Formula & Space group & Functional & Cell volume V [Å³] & Number of atoms in the cell \\
\hline
tetragonal NaTaO3 & P4/mbm & LDA & 115.9 & 10 \\